Calculated properties

| Compound | Space group | Theory | Result |
|---|---|---|---|
| Sr2GeSe4 | P2_1 | r2SCAN+SOC | valence spin splitting 17 meV; valence spin splitting coefficient α 0.24 eV Å; conduction spin splitting 0.00 meV |
| AsCl5 (arsenic(V) chloride) | Pmmn | r2SCAN+SOC | valence spin splitting 0.00 meV; valence spin splitting coefficient α 0.00 eV Å; conduction spin splitting 0.00 meV; conduction spin splitting coefficient α 0.00 eV Å |
| KNaIn2Br8 | I-4m2 | r2SCAN+SOC | valence spin splitting 0.00 meV; conduction spin splitting 0.00 meV |
| C6H7BrO3 | P212121 | r2SCAN+SOC | valence spin splitting 0.00 meV; conduction spin splitting 0.00 meV |